NbRh5 (No. 65) was studied in DFT (r2SCAN), where its E above hull equals 12 meV per atom, its atomization energy per atom equals 5.98 eV/atom, its density of states at the Fermi level equals 0.73 per eV per atom, its γ_band equals 10.38 mJ/(mol K²) and its mass per unit volume equals 11.79 g/cm3. Within DFT (r2SCAN), RuCuZn4 (No. 65) is found to have an E above hull of 106 meV per atom, an atomization energy per atom of 2.73 eV/atom, a density of states at the Fermi level of 0.35 per eV per atom, a γ_band of 4.92 mJ/(mol K²) and a mass per unit volume of 7.30 g/cm3.